Calculated properties

| Crystal | Symmetry | Case | Method | Entropy at 298.15 K [J/(mol K)] | lab value |
|---|---|---|---|---|---|
| CaCd2Sb2 | P-3m1, trigonal | - | PET-OMAD-S (machine-learned potential) | 226.60 | - |
| wurtzite indium monoarsenide (InAs) | P63mc, hexagonal | - | DFT-PBEsol | 78.80 | InAs (F-43m): standard entropy 75.701 J/(mol K) (298 K) |
| AlB2-type titanium diboride (TiB2) | P6/mmm, hexagonal | - | DFT-PBEsol | 27.159 | standard entropy 6.808 cal/(mol K) (298 K) |
| ordered Ta0.5Nb0.5C | R-3m, rhombohedral | - | DFT-PBEsol | 38.22 | - |
| wurtzite aluminium nitride (AlN) | - | external pressure of 20 GPa | DFT-PBEsol | 19.300 | AlN (P63mc) at ambient pressure: standard entropy 4.8 cal/(mol K) (298.15 K) |
| ordered Ge0.25Si0.75 | P3m1, trigonal | - | PET-OMAD-S (machine-learned potential) | 23.54 | - |
| K4BeP2 | R-3m, rhombohedral | - | DFT-PBEsol | 262.57 | - |
| Ga2BP3 | P3m1, trigonal | - | DFT-PBEsol | 129.66 | - |
| ordered Cd0.5Zn0.5O | P3m1, trigonal | - | DFT-PBEsol | 53.36 | - |
| RuNiAl2 | P4/mmm, tetragonal | - | DFT-PBEsol | 98.52 | - |
| B3N2P | I-4m2 | - | PET-OMAD-S (machine-learned potential) | 36.318 | - |
| TiHfCN | P4/mmm, tetragonal | - | PET-OMAD-S (machine-learned potential) | 68.44 | - |